Calculated properties

At the DFT-r2SCAN level, the Mg-Zr-In compound Mg₂ZrIn₄ in I4/mmm shows a Re(ε) at 633 nm of -3.7 and an imaginary part of the relative permittivity at 633 nm of 33. At the DFT-r2SCAN level, the Hf-Pt-Ag compound Hf₂Pt₃Ag in P4mm shows a Re(ε) at 633 nm of 8.5 and an imaginary part of the relative permittivity at 633 nm of 7.4. At the DFT-r2SCAN level, YAg2Sn in Pmmn shows a Re(ε) at 633 nm of -1.7 and an imaginary part of the relative permittivity at 633 nm of 18. At the DFT-r2SCAN level, the Ba-Pd-Ga compound Ba₃Pd₂Ga₄ in P6̄m2 shows a Re(ε) at 633 nm of -5.6 and an imaginary part of the relative permittivity at 633 nm of 12.